We ran r²SCAN+rVV10 on K₂ThS₃ (space group C2/m) and found that its conventional cell volume is 686.2 Å³ and its number of atoms in the cell is 24.
We ran LDA on Sc₂GaTe (space group P6₃/mmc) and found that its unit cell volume (Z = 2) is 176.7 Å³.
When Fe₄SnSi₃ (space group R3) is calculated with PBEsol, the cell volume V (hexagonal axes) is 289.7 Å³ and the number of formula units Z is 3.
We ran PET-OMAD-S+D3(BJ) (machine-learned potential) on Ga₂Al₄P₅As (space group Cm) and found that its unit cell volume is 484.6 Å³ and its number of atoms in the cell is 24.